First-principles data

crystal, space group, functional, result
LaIrIn2, Cmcm, DFT-HSE06, cell volume V (16 atoms) 372.1 Å³
Ca2Cu2Sn, Cmmm, HISS, cell volume V 229.5 Å³; number of formula units Z 2; volume per atom 22.95 Å³
LaYCoNiSe6, R3, DFT (LDA), cell volume V (hexagonal axes) 584.1 Å³; number of formula units Z 3
PrNb2Al20, Fd-3m, DFT-r2SCAN, cell volume V (184 atoms) 3180 Å³
ordered Cd0.5Zn0.5S, Pmn21, DFT-PBEsol, cell volume V 174.1 Å³; number of atoms in the cell 8
ordered MoS0.5Se1.5, P-3m1, r2SCAN+D3(BJ), cell volume V (12 atoms) 237.4 Å³
Th2N2S, P-3m1, r2SCAN+rVV10, cell volume V (Z = 1) 96.25 Å³
kappa-phase Hf9Mo4B, -, DFT-r2SCAN, cell volume V (Z = 2) 535.4 Å³; volume per atom 19.12 Å³
Hg3SnF6, R-3, r2SCAN+rVV10, "cell volume V (hexagonal axes, 30 atoms) 513.3 Å³"
NaSr2OsTc2O9, P-3, DFT-r2SCAN, cell volume V (30 atoms) 358.8 Å³; volume per atom 11.96 Å³
Sr3Ta2TiO9, P-3m1, SevenNet-l3i5 (machine-learned potential), cell volume V 196.9 Å³; number of formula units Z 1
Cd2Hg2SeS3, Cm, Stillinger-Weber (force field), cell volume V (16 atoms) 411.1 Å³
FeNi3Ga12, Amm2, DFT-PBEsol, cell volume V 492.4 Å³; number of formula units Z 2
InN, -, PBE+D3(BJ), cell volume V 63.96 Å³; number of atoms in the cell 4
Ta2CrMn2Fe, C2/m, DFT-PBEsol, cell volume V 154.0 Å³; number of formula units Z 2; volume per atom 12.83 Å³
ZrPd14Ag, P4/mmm, DFT-r2SCAN, cell volume V (16 atoms) 245.4 Å³
Ba2LuInTe5, Cmc21, r2SCAN+rVV10, cell volume V 1295 Å³; number of atoms in the cell 36
Y2SiSe, R-3m, r2SCAN+D3(BJ), cell volume V (hexagonal axes) 294.0 Å³; number of atoms in the cell 12
Ta5Ni4P4, I4/m, DFT-PBE, cell volume V (26 atoms) 348.9 Å³
CsCu3O2, P63/mmc, DFT-r2SCAN, cell volume V 257.4 Å³; number of formula units Z 2; volume per atom 21.45 Å³
MgPd2Al, Fm-3m, WC, cell volume V (Z = 4) 238.4 Å³
C6H3I2NSe3, P-1, rVV10, cell volume V 539.1 Å³; number of formula units Z 2; volume per atom 17.97 Å³
RbTlS2, P-6m2, DFT-PBEsol, cell volume V 122.8 Å³; number of formula units Z 1; volume per atom 30.70 Å³
Lu10CuAu, I4/mmm, DFT-PBEsol, cell volume V (24 atoms) 600.4 Å³
Co2PdNi2, C2/m, DFT-PBEsol, cell volume V 113.2 Å³; number of formula units Z 2
rhombohedral GeSe, -, DFT-r2SCAN, "cell volume V (hexagonal axes, Z = 3) 141.2 Å³"
Mo2IrGe2, P4/mbm, MACE-MPA-0 (machine-learned potential), cell volume V 152.1 Å³; number of atoms in the cell 10
CuAu-ordered InGaSb2, P-4m2, DFT-PBEsol, cell volume V 125.7 Å³; number of formula units Z 1
PuTa2Ru3, P4/mmm, DFT-r2SCAN, cell volume V (6 atoms) 103.7 Å³
Fe6NiAs, I4/mmm, DFT-r2SCAN, cell volume V 193.6 Å³; number of atoms in the cell 16
half-Heusler VCoGe, -, DFT-PBEsol, cell volume V 161.2 Å³; number of formula units Z 4
rock-salt ScSe, Fm-3m, DFT-PBE, cell volume V 164.6 Å³; number of formula units Z 4